DFT results

Crystal & Space group & Functional & Result \\
\hline
GeSiO4 & Cmmm & PBEsol+D3 & unit cell volume 104.1 Å³; number of formula units Z 2 \\
orthorhombic KCaI$_2$Br & Cmcm & vdW-DF-C09 & unit cell volume (Z = 4) 713.5 Å³; volume per atom 35.68 Å³ \\